Calculated properties

| Crystal | Symmetry | Method | Result |
|---|---|---|---|
| InAg2Sb | Pmm2, No. 25 | PET-OMAD-S (machine-learned potential) | unit cell volume (Z = 1) 84.38 Å³; volume per atom 21.10 Å³ |
| KNb2MoF6 | R-3m, No. 166 | r2SCAN+U | volume of the unit cell (hexagonal axes) 1914 Å³; number of atoms in the cell 120 |
| V4AuC2P | P-6m2, No. 187 | DFT-HSE06 | cell volume 92.03 Å³; number of atoms in the cell 8 |
| Ca2Mn2Ni15 | R-3m, No. 166 | DFT-r2SCAN | volume of the unit cell (hexagonal axes) 723.3 Å³; number of atoms in the cell 57 |
| Hg2Mg5ZnS4Te4 | P1 | DFT-PBEsol | unit cell volume 438.6 Å³; number of formula units Z 1 |
| ordered Mg0.8Zn0.2Se | Cmc21, No. 36 | DFT-r2SCAN | volume of the conventional unit cell 1023 Å³; number of atoms in the cell 40 |
| ScAg5As | P4/mmm | DFT-r2SCAN | unit-cell volume 135.0 Å³; number of formula units Z 1 |
| MgPb3O4 | P-43m, No. 215 | GAM | unit cell volume 161.3 Å³; number of formula units Z 1 |
| NiAs-type magnesium sulphide | P63/mmc, No. 194 | vdW-DF-C09 | unit cell volume 71.17 Å³; number of formula units Z 2 |
| SrCa2Zn2 | Cmmm, No. 65 | DFT-PBEsol | conventional cell volume 303.8 Å³; number of formula units Z 2 |
| pyrochlore neodymium hafnate | - | r2SCAN+D3(BJ) | cell volume V 1195 Å³; number of formula units Z 8 |
| TlRh2SbO6 | R-3, No. 148 | r2SCAN+rVV10 | unit cell volume (hexagonal axes) 479.4 Å³; number of formula units Z 3 |
| InAl4P5 | R3m, No. 160 | DFT-PBEsol | unit cell volume (hexagonal axes) 641.4 Å³; number of formula units Z 3 |
| Pd2CuAu | P3m1, No. 156 | PET-OMat-S (machine-learned potential) | conventional cell volume (4 atoms) 60.92 Å³; volume per atom 15.23 Å³ |
| B2NP | P-6m2, No. 187 | PBE+D3(BJ) | unit cell volume (Z = 1) 52.52 Å³ |
| RhNiP | P4/nmm | DFT-PBEsol | conventional cell volume 70.08 Å³; number of formula units Z 2 |